## Ga2AgY3 [P4/mmm, No. 123]
DFT-r2SCAN results
imaginary part of the interband dielectric function at 0.5 eV: 29
imaginary part of the interband dielectric function at 0.75 eV: 24
imaginary part of the interband dielectric function at 1 eV: 32
imaginary part of the interband dielectric function at 1.25 eV: 33
imaginary part of the interband dielectric function at 1.5 eV: 32
imaginary part of the interband dielectric function at 2 eV: 26

## Mg8Pt2In [C2/m]
DFT-r2SCAN results
imaginary part of the interband dielectric function at 3 eV: 7.8
imaginary part of the interband dielectric function at 5 eV: 3.0

## Mn2ThGe2 [I4/mmm, No. 139]
DFT-r2SCAN results
imaginary part of the interband dielectric function at 0.5 eV: 42
imaginary part of the interband dielectric function at 0.75 eV: 38
imaginary part of the interband dielectric function at 1 eV: 24
imaginary part of the interband dielectric function at 1.25 eV: 19
imaginary part of the interband dielectric function at 1.5 eV: 22
imaginary part of the interband dielectric function at 2 eV: 22

## Mn6AlGe [P4/mmm]
DFT-r2SCAN results
imaginary part of the interband dielectric function at 0.5 eV: 42
imaginary part of the interband dielectric function at 0.75 eV: 46
imaginary part of the interband dielectric function at 1 eV: 38
imaginary part of the interband dielectric function at 1.25 eV: 27
imaginary part of the interband dielectric function at 1.5 eV: 24
imaginary part of the interband dielectric function at 2 eV: 21